First-principles data

## cubic PtCs₂H₆ (#225)
MACE-MPA-0 (machine-learned potential) results
unit cell volume: 721.9 Å³
number of formula units Z: 4

## μ-Co₆Nb₇
PET-OMat-S (machine-learned potential) results
unit cell volume (hexagonal axes): 563.6 Å³
number of formula units Z: 3
volume per atom: 14.45 Å³